First-principles data

* KTlO in C2/m, No. 12: r²SCAN with spin–orbit coupling largest principal value of the undoped σ/τ tensor at 900 K 0.0014 ×10¹⁸ per Ω m s, intrinsic conductivity per relaxation time σ/τ at 900 K along the second most conductive axis 0.0012 ×10¹⁸ per Ω m s, undoped σ/τ along the least conducting axis at 900 K 0.0011 ×10¹⁸ per Ω m s
* Cd4OS3 in Pmn21, No. 31: r²SCAN with spin–orbit coupling (remark: The undoped crystal's own electrons and holes change the coefficient by 10 μV/K or more up to 10¹⁸ per cm³ at 900 K, and the second set's often at heavier doping and lower temperature too. Those values hang on the gap, and on giving electrons and holes the same relaxation time. r2SCAN usually makes a gap too narrow. HSE06 gives these bands a gap of 1.77 eV) intrinsic conductivity per unit relaxation time (σ/τ) at T = 600 K 8.7e-05 ×10¹⁸ per Ω m s, intrinsic conductivity per unit relaxation time (σ/τ) at T = 900 K 0.0067 ×10¹⁸ per Ω m s
* As2TeSe2 in R-3m, No. 166: HSE06 with spin–orbit coupling intrinsic conductivity per unit relaxation time (σ/τ) at room temperature 0.00021 ×10¹⁸ per Ω m s, intrinsic conductivity per unit relaxation time (σ/τ) at T = 600 K 0.087 ×10¹⁸ per Ω m s, intrinsic conductivity per unit relaxation time (σ/τ) at T = 900 K 0.83 ×10¹⁸ per Ω m s
* LiIrSn4 in I4/mcm, No. 140: r²SCAN with spin–orbit coupling (remark: The undoped crystal's own electrons and holes change the coefficient by 10 μV/K or more up to 10²¹ per cm³ at 300 K, up to 10²¹ at 600 K and up to 10²¹ at 900 K, and the second set's often at heavier doping and lower temperature too. Those values, of which some even have their sign reversed, hang on the overlap, and on giving electrons and holes the same relaxation time. HSE06 gives these bands no gap) intrinsic conductivity per unit relaxation time (σ/τ) at room temperature 110 ×10¹⁸ per Ω m s, intrinsic conductivity per unit relaxation time (σ/τ) at T = 600 K 130 ×10¹⁸ per Ω m s, intrinsic conductivity per unit relaxation time (σ/τ) at T = 900 K 150 ×10¹⁸ per Ω m s
* Mg2Si in Pnma: r²SCAN with spin–orbit coupling (remark: The undoped crystal's own electrons and holes change the coefficient by 10 μV/K or more up to 10²¹ per cm³ at 300 K, up to 10²¹ at 600 K and up to 10²¹ at 900 K, and the second set's often at heavier doping and lower temperature too. Those values hang on the overlap, and on giving electrons and holes the same relaxation time. r2SCAN can close a real gap) intrinsic σ/τ along the a axis at room temperature 120 ×10¹⁸ per Ω m s, intrinsic σ/τ along the a axis at 600 K 130 ×10¹⁸ per Ω m s, intrinsic σ/τ along the a axis at 900 K 130 ×10¹⁸ per Ω m s, b-axis electrical conductivity per relaxation time σ/τ of the undoped material at room temperature 100 ×10¹⁸ per Ω m s, b-axis electrical conductivity per relaxation time σ/τ of the undoped material at 600 K 110 ×10¹⁸ per Ω m s, b-axis electrical conductivity per relaxation time σ/τ of the undoped material at 900 K 120 ×10¹⁸ per Ω m s
* Ba2P7Cl in P21/m, No. 11: r²SCAN with spin–orbit coupling intrinsic conductivity per unit relaxation time (σ/τ) at T = 900 K 0.00045 ×10¹⁸ per Ω m s
* SrAgP in P63/mmc, No. 194: HSE06 with spin–orbit coupling intrinsic conductivity per unit relaxation time (σ/τ) at T = 600 K 0.0012 ×10¹⁸ per Ω m s, intrinsic conductivity per unit relaxation time (σ/τ) at T = 900 K 0.049 ×10¹⁸ per Ω m s
* Sr2CuInO3S in P4/nmm, No. 129: r²SCAN with spin–orbit coupling (remark: The undoped crystal's own electrons and holes change the coefficient by 10 μV/K or more up to 10¹⁸ per cm³ at 900 K, and the second set's often at heavier doping and lower temperature too. Those values hang on the gap, and on giving electrons and holes the same relaxation time. r2SCAN usually makes a gap too narrow. HSE06 gives these bands a gap of 2.00 eV) intrinsic σ/τ along the a axis at 600 K 7.9e-05 ×10¹⁸ per Ω m s, intrinsic σ/τ along the a axis at 900 K 0.0061 ×10¹⁸ per Ω m s, intrinsic σ/τ along c at 600 K 4.5e-05 ×10¹⁸ per Ω m s, intrinsic σ/τ along c at 900 K 0.0032 ×10¹⁸ per Ω m s
* ReNCl4 in I4, No. 79: r²SCAN with spin–orbit coupling (remark: The undoped crystal's own electrons and holes change the coefficient by 10 μV/K or more up to 10¹⁹ per cm³ at 900 K, and the second set's often at heavier doping and lower temperature too. Those values hang on the gap, and on giving electrons and holes the same relaxation time. r2SCAN usually makes a gap too narrow. HSE06 gives these bands a gap of 1.87 eV) intrinsic σ/τ along the a axis at 600 K 0.00024 ×10¹⁸ per Ω m s, intrinsic σ/τ along the a axis at 900 K 0.015 ×10¹⁸ per Ω m s, intrinsic σ/τ along c at 600 K 7.9e-05 ×10¹⁸ per Ω m s, intrinsic σ/τ along c at 900 K 0.0055 ×10¹⁸ per Ω m s
* SiTe in Cm, No. 8: r²SCAN with spin–orbit coupling (remark: The undoped crystal's own electrons and holes change the coefficient by 10 μV/K or more up to 10¹⁸ per cm³ at 600 K and up to 10¹⁹ at 900 K, and the second set's often at heavier doping and lower temperature too. Those values, of which some even have their sign reversed, hang on the gap, and on giving electrons and holes the same relaxation time. r2SCAN usually makes a gap too narrow. HSE06 gives these bands a gap of 0.92 eV) undoped σ/τ along the least conducting axis at room temperature 4.3e-06 ×10¹⁸ per Ω m s, undoped σ/τ along the least conducting axis at 600 K 0.0047 ×10¹⁸ per Ω m s, undoped σ/τ along the least conducting axis at 900 K 0.069 ×10¹⁸ per Ω m s
* Ta2PdSe2S4 in C2/m, No. 12: r²SCAN with spin–orbit coupling (remark: The undoped crystal's own electrons and holes change the coefficient by 10 μV/K or more up to 10²⁰ per cm³ at 300 K, up to 10²⁰ at 600 K and up to 10²¹ at 900 K, and the second set's often at heavier doping and lower temperature too. Those values, of which some even have their sign reversed, hang on the overlap, and on giving electrons and holes the same relaxation time. r2SCAN can close a real gap. HSE06 gives these bands no gap) intrinsic conductivity per unit relaxation time (σ/τ) at room temperature 70 ×10¹⁸ per Ω m s, intrinsic conductivity per unit relaxation time (σ/τ) at T = 600 K 70 ×10¹⁸ per Ω m s, intrinsic conductivity per unit relaxation time (σ/τ) at T = 900 K 70 ×10¹⁸ per Ω m s
* ZnSc2Se4 in Fd-3m, No. 227: HSE06 with spin–orbit coupling intrinsic conductivity per unit relaxation time (σ/τ) at T = 600 K 0.00087 ×10¹⁸ per Ω m s, intrinsic conductivity per unit relaxation time (σ/τ) at T = 900 K 0.025 ×10¹⁸ per Ω m s
* ordered W0.5Mo0.5Se2 in P-6m2, No. 187: HSE06 with spin–orbit coupling intrinsic σ/τ along the a axis at 600 K 3.9e-05 ×10¹⁸ per Ω m s, intrinsic σ/τ along the a axis at 900 K 0.0050 ×10¹⁸ per Ω m s, intrinsic σ/τ along c at 600 K 1.6e-05 ×10¹⁸ per Ω m s, intrinsic σ/τ along c at 900 K 0.0020 ×10¹⁸ per Ω m s
* wurtzite AlSb in P63mc, No. 186: HSE06 with spin–orbit coupling intrinsic conductivity per unit relaxation time (σ/τ) at T = 900 K 0.0018 ×10¹⁸ per Ω m s
* FeRuTe4 in P2/m: r²SCAN with spin–orbit coupling (remark: The undoped crystal's own electrons and holes change the coefficient by 10 μV/K or more up to 10¹⁹ per cm³ at 600 K and up to 10²⁰ at 900 K, and the second set's often at heavier doping and lower temperature too. Those values hang on the gap, and on giving electrons and holes the same relaxation time. r2SCAN usually makes a gap too narrow) intrinsic conductivity per unit relaxation time (σ/τ) at room temperature 0.0011 ×10¹⁸ per Ω m s, intrinsic conductivity per unit relaxation time (σ/τ) at T = 600 K 0.14 ×10¹⁸ per Ω m s, intrinsic conductivity per unit relaxation time (σ/τ) at T = 900 K 0.94 ×10¹⁸ per Ω m s
* Pt3Ga7 in Im-3m, No. 229: r²SCAN with spin–orbit coupling (remark: The undoped crystal's own electrons and holes change the coefficient by 10 μV/K or more up to 10²¹ per cm³ at 300 K, up to 10²¹ at 600 K and up to 10²¹ at 900 K, and the second set's often at heavier doping and lower temperature too. Those values, of which some even have their sign reversed, hang on the overlap, and on giving electrons and holes the same relaxation time. HSE06 gives these bands no gap) intrinsic conductivity per unit relaxation time (σ/τ) at room temperature 450 ×10¹⁸ per Ω m s, intrinsic conductivity per unit relaxation time (σ/τ) at T = 600 K 440 ×10¹⁸ per Ω m s, intrinsic conductivity per unit relaxation time (σ/τ) at T = 900 K 440 ×10¹⁸ per Ω m s
* AuSnAs in C2: HSE06 with spin–orbit coupling intrinsic conductivity per unit relaxation time (σ/τ) at room temperature 0.084 ×10¹⁸ per Ω m s, intrinsic conductivity per unit relaxation time (σ/τ) at T = 600 K 1.2 ×10¹⁸ per Ω m s, intrinsic conductivity per unit relaxation time (σ/τ) at T = 900 K 4.5 ×10¹⁸ per Ω m s
* La2Te2S in Cmc21, No. 36: r²SCAN with spin–orbit coupling intrinsic σ/τ along the a axis at 900 K 0.0020 ×10¹⁸ per Ω m s, b-axis electrical conductivity per relaxation time σ/τ of the undoped material at 900 K 0.00065 ×10¹⁸ per Ω m s, intrinsic σ/τ along c at 900 K 0.00098 ×10¹⁸ per Ω m s
* PdF4 in Fdd2, No. 43: r²SCAN with spin–orbit coupling (remark: The undoped crystal's own electrons and holes change the coefficient by 10 μV/K or more up to 10¹⁹ per cm³ at 900 K, and the second set's often at heavier doping and lower temperature too. Those values hang on the gap, and on giving electrons and holes the same relaxation time. r2SCAN usually makes a gap too narrow. HSE06 gives these bands a gap of 2.97 eV; The holes are so heavy that they may hop rather than move in bands, which the calculation assumes) intrinsic conductivity per unit relaxation time (σ/τ) at T = 600 K 5.5e-05 ×10¹⁸ per Ω m s, intrinsic conductivity per unit relaxation time (σ/τ) at T = 900 K 0.0051 ×10¹⁸ per Ω m s
* NaCdSb in Pnma, No. 62: HSE06 with spin–orbit coupling intrinsic σ/τ along c at room temperature 0.00032 ×10¹⁸ per Ω m s, intrinsic σ/τ along c at 600 K 0.074 ×10¹⁸ per Ω m s, intrinsic σ/τ along c at 900 K 0.60 ×10¹⁸ per Ω m s
* Ag2CdSiSe2S2 in Fmm2, No. 42: HSE06 with spin–orbit coupling intrinsic σ/τ along the a axis at 900 K 0.00055 ×10¹⁸ per Ω m s, b-axis electrical conductivity per relaxation time σ/τ of the undoped material at 900 K 0.00047 ×10¹⁸ per Ω m s, intrinsic σ/τ along c at 900 K 0.00034 ×10¹⁸ per Ω m s
* ordered ZnTe0.5Se0.5 in P-4m2, No. 115: r²SCAN with spin–orbit coupling intrinsic σ/τ along the a axis at 900 K 0.0012 ×10¹⁸ per Ω m s, intrinsic σ/τ along c at 900 K 0.0012 ×10¹⁸ per Ω m s
* BaYAuSe3 in Cmcm, No. 63: r²SCAN with spin–orbit coupling intrinsic conductivity per unit relaxation time (σ/τ) at T = 900 K 0.00058 ×10¹⁸ per Ω m s
* SrCdGe in Pnma, No. 62: HSE06 with spin–orbit coupling intrinsic σ/τ along the a axis at room temperature 12 ×10¹⁸ per Ω m s, intrinsic σ/τ along the a axis at 600 K 13 ×10¹⁸ per Ω m s, intrinsic σ/τ along the a axis at 900 K 16 ×10¹⁸ per Ω m s, b-axis electrical conductivity per relaxation time σ/τ of the undoped material at room temperature 16 ×10¹⁸ per Ω m s, b-axis electrical conductivity per relaxation time σ/τ of the undoped material at 600 K 20 ×10¹⁸ per Ω m s, b-axis electrical conductivity per relaxation time σ/τ of the undoped material at 900 K 27 ×10¹⁸ per Ω m s